Q: What does LDA give for CdCl2-type CdBr$_{2}$ (remark: doubtful)?
A: The hole mass (harmonic mean over directions) is 1.032 m_e.

Q: What does PBE give for cubic BaF2 [Fm-3m] (at 10 GPa) (remark: doubtful)?
A: The hole mass (harmonic mean over directions) is 3.364 m_e.